r²SCAN gives Sc₂Mn₅AlB₂ (P4/mbm) an electronic density of states at the Fermi level N(EF) of 0.55 per eV per atom.
r2SCAN shifted to the HSE06 gap gives Cs₂CuHgF₆ (I4/mmm) an ordinary refractive index at 589 nm of 1.62 and an index of refraction for c-polarized light (589 nm) of 1.66.
r2SCAN+U+rVV10 and HSE06 gives Mn2SiO3(OH)2·H2O (Pca21) a maximum thickness-shear-mode (TSM) coupling coefficient k² of 2.0 %, a maximum effective transverse piezoelectric stress constant of a clamped thin film of 0.27 C/m² and a max. energy harvesting FoM of 1.0 GPa.
r²SCAN gives MgRh3Zn2 (P4/mmm) a bare intraband plasma frequency ħω_p of 6.76 eV, a minimum unscreened plasma energy over polarizations of 6.20 eV, a lowest-energy plasmon of 12.79 eV, a quasi-static Q_LSPR (−ε1/ε2) at 633 nm of 0.21, a solar absorptance αs (opaque) of 34 % and a luminous transmittance T_lum for a 10 nm thin film of 34 %.
HSE06 predicts that germanium(II) sulfide (GeS) (Imm2) (remark: doubtful: it includes the strain energy of another functional's geometry) has a heat of formation of -0.2 eV/atom. In experiments on GeS (orthorhombic, Pnma), the formation enthalpy is -69 kJ/mol.
AM05 predicts that aluminium antimonide (AlSb) (F4̄3m) (under biaxial strain of -0.75% in the (110) plane) has a strain energy of 1.135 meV atom⁻¹ and an average in-plane stress (σxx + σyy)/2 (tensile > 0) of -0.840 GPa.
r2SCAN+rVV10 predicts that amorphous Al54Ba25Si16Sr5 oxynitride with 12% N (remark: a learned potential made the glass) has a site-averaged Al Born charge of 2.50 e, a site-averaged Ba Born charge of 2.63 e, a site-averaged N Born charge of -2.15 e, a site-averaged O Born charge of -1.90 e, a site-averaged Si Born charge of 2.96 e and a site-averaged Sr Born charge of 2.42 e.
rev-vdW-DF2 predicts that Al₅H₉ (I4mm) has a hole conductivity effective mass (directional harmonic mean) of 1.043 m₀ and a median optical transition energy of 4.696 eV.
HISS predicts that the (010) surface plane of cesium fluoborate (CsBF₄) (Pnma) (8.7-Å-thick slab) has a VBM depth below vacuum of 10.9 eV.
r²SCAN predicts that SnP₄O₁₁ (Cmce) has an average Bader volume of Sn of 23.2 Å3, an average Bader volume of P of 3.0 Å3 and an average Bader volume of O of 17.1 Å3.
HSE06 predicts that KGaUCl6 (P-31c) has a theoretical energy band gap of 3.0 eV.
r²SCAN predicts that Nb4AlC3 (P63/mmc) (at 300 K) has a median mean free path of heat-carrying phonons of 94 nm, a median speed of heat-carrying phonons of 2.5 km s⁻¹ and a median lifetime of heat-carrying phonons of 36 ps.